| Crystal | Symmetry | Method | Remark | Result |
|---|---|---|---|---|
| Mo-Al compound MoAl₄ | I4/m, #87 | mBEEF | - | cell volume V (10 atoms) 149.6 Å³ |
| indium gold bismuth antimonide In₃Au₆BiSb₂ | P1, #1 | DFT-HSE06 | - | cell volume V 267.9 Å³; number of formula units Z 1; volume per atom 22.32 Å³ |
| platinum silver germanide Pt₉Ag₁₇Ge | R3m, #160 | DFT-r2SCAN | - | cell volume V (hexagonal axes) 1331 Å³; number of atoms in the cell 81; volume per atom 16.43 Å³ |
| WAgP₂S₆ | P2/c, #13 | r2SCAN+rVV10 | - | cell volume V (20 atoms) 397.9 Å³ |
| Ag-Cu-Al compound Ag₂CuAl | P4/mmm, #123 | DFT (LDA) | - | cell volume V (4 atoms) 57.37 Å³ |
| mercury beryllium telluride HgBeTe₂ | P4̄2c, #112 | r2SCAN+rVV10 | - | cell volume V 446.2 Å³; number of atoms in the cell 16 |
| wurtzite MgTe | P63mc | HSE06+D3 | - | cell volume V 128.5 Å³; number of formula units Z 2 |
| mercury phosphide HgP | R3̄m, #166 | r2SCAN+rVV10 | - | cell volume V (hexagonal axes, Z = 6) 276.4 Å³; volume per atom 23.03 Å³ |
| Ag-Al compound AgAl₅ | P3̄m1, #164 | EAM (force field) | - | cell volume V (6 atoms) 99.75 Å³ |
| Ta-Cu-Al compound TaCu₂Al | P4mm, #99 | rSCAN | - | cell volume V (Z = 1) 55.63 Å³ |
| Mg-Ni-Ga compound Mg₃Ni₂Ga₉ | Immm, #71 | DFT-r2SCAN | - | cell volume V (Z = 2) 450.5 Å³ |
| tungsten titanium carbide WTiC₂ | P6̄, #174 | r2SCAN+SOC | - | cell volume V (Z = 3) 134.4 Å³; volume per atom 11.20 Å³ |
| C16H10CdN4S4 | C2 | rVV10 | - | cell volume V 847.6 Å³; number of formula units Z 2 |
| cobalt zinc silicide Co₂Zn₂Si | P3̄m1, #164 | HISS | - | cell volume V 62.39 Å³; number of atoms in the cell 5 |
| Zr-In-Zn compound Zr₆InZn | Pm3̄, #200 | rSCAN | - | cell volume V 172.1 Å³; number of atoms in the cell 8; volume per atom 21.51 Å³ |
| bismuth ruthenium titanium oxide Bi₂RuTiO₆ | R3, #146 | DFT (LDA) | - | cell volume V (hexagonal axes) 350.0 Å³; number of formula units Z 3 |
| W-Cr-Fe compound WCrFe | Imma, #74 | DFT-r2SCAN | - | cell volume V 147.4 Å³; number of atoms in the cell 12 |
| potassium lanthanum sulfide (KLaS₂) | R3̄m, #166 | DFT-r2SCAN | - | cell volume V (hexagonal axes, 12 atoms) 349.9 Å³ |
| Zr-V-Ag-Ga compound ZrVAg₂Ga₄ | P4mm, #99 | DFT-r2SCAN | doubtful: the cells may be in different spin or electronic states, so their differences needn't come from the stated change | cell volume V 135.5 Å³; number of formula units Z 1 |
| LiNi3 | Imm2 | DFT-r2SCAN | - | cell volume V 84.32 Å³; number of formula units Z 2; volume per atom 10.54 Å³ |
| AuCO3 | R-3c | DFT-r2SCAN | - | cell volume V (hexagonal axes) 352.7 Å³; number of formula units Z 6 |
| VW₃S₅Se₃ | P3m1, #156 | PBE+D3(BJ) | - | cell volume V 217.0 Å³; number of formula units Z 1 |
| Ba₂TeH₂ | I4/mmm, #139 | DFT-PBEsol | - | cell volume V (10 atoms) 255.8 Å³; volume per atom 25.58 Å³ |
| potassium nickel oxide KNiO₂ | I4̄2d, #122 | r2SCAN+U | - | cell volume V 237.3 Å³; number of atoms in the cell 16 |